DFT results

Formula, Theory, E(lowest collinear) − E(noncollinear) [meV per magnetic atom], Energy gain of noncollinear order at fixed geometry [meV per magnetic atom], Energy lowering from the most stable planar or collinear to a non-coplanar spin structure [meV per magnetic atom], Stabilisation energy of the lowest-energy order found (collinear or non-collinear) with respect to the candidate's own magnetic order [meV per magnetic atom], net magnetization per magnetic atom after relaxation of the spin directions [μ_B], net magnetization μ₀M with unconstrained spin directions [T]
orthorhombic CaFeO₃, r2SCAN, 0.0, 0.0, 0.0, 0.0, 3.89, 0.86